crystal  space group  functional  remark  formation energy per atom [eV per atom]  measured
Ag3SeAt  P21  r2SCAN+rVV10  -  -0.11  -
BaNiS3  P63/mmc  DFT (LDA)  doubtful: it includes the strain energy of another functional's geometry  -1.07  -
RbMgVBr6  C2  r2SCAN+U+rVV10  -  -1.46  -
LuCuSb2  P4/nmm  AM05  doubtful: it includes the strain energy of another functional's geometry  -0.50  -
BeCu2GeTeSe3  P1  DFT (PBEsol)  -  -0.30  -
B27-BTi  -  DFT (r2SCAN)  -  -0.89  formation enthalpy = -160 kJ/mol, or -0.829 eV/atom (298 K)
CTaTi  Cm  DFT (PBEsol)  -  -0.62  -
BiF₄K  P4/mmm  hybrid DFT (HSE06)  -  -2.64  -
FeI2  C2/m  r2SCAN+U+rVV10  -  -0.43  FeI2 (C6, P-3m1): formation enthalpy = -104.6 kJ/mol (298 K)
Ga₂Mg₈Zn  C2/m  DFT (r2SCAN)  -  -0.08  -
C₇H₆ClN₅Zn  P2₁/c  r2SCAN+rVV10  -  -0.09  -
BaMgO₈V₂Zn  Iba2  DFT (r2SCAN)  -  -2.73  -